r²SCAN+rVV10 predicts that rhombohedral VCsCl6 (R-3m, #166) has a conventional cell volume (hexagonal axes, 24 atoms) of 657.4 Å³.

HSEsol gives Mg8Sn8Sb15S (C2) a conventional cell volume of 2124 Å³ and a number of formula units Z of 2.

rSCAN gives PbSe2 (Pbcn) a conventional cell volume of 374.5 Å³, a number of atoms in the cell of 12 and a volume per atom of 31.21 Å³.

LDA gives rhombohedral BiSbTe2Se (R3m, #160) a conventional cell volume (hexagonal axes, Z = 3) of 443.1 Å³.

LDA gives trigonal ordered Ge0.5Sn0.5TaC (P3m1, #156) a conventional cell volume (6 atoms) of 98.22 Å³.

r²SCAN+rVV10 predicts that monoclinic H4B2O4 (P21/c, #14) has a conventional cell volume (Z = 4) of 335.2 Å³.

revPBE gives B2 RhHo a conventional cell volume (Z = 1) of 40.44 Å³.

r²SCAN+rVV10 predicts that rhombohedral ThI2F2 (R-3m, #166) has a conventional cell volume (hexagonal axes) of 441.8 Å³, a number of formula units Z of 3 and a volume per atom of 29.45 Å³.

r²SCAN predicts that LiAlS2 (P3m1) has a conventional cell volume of 68.90 Å³ and a number of formula units Z of 1.

r²SCAN+rVV10 predicts that tetragonal BeCu2S2 (I-42d, #122) has a conventional cell volume of 313.0 Å³ and a number of atoms in the cell of 20.

PBEsol+D3(BJ) predicts that tetragonal KNaS (P4/nmm, #129) has a conventional cell volume (6 atoms) of 148.7 Å³.

HSE predicts that orthorhombic Cu2Pd2Pt2FeCr (C222, #21) (remark: not the ground state) has a conventional cell volume of 224.5 Å³, a number of atoms in the cell of 16 and a volume per atom of 14.03 Å³.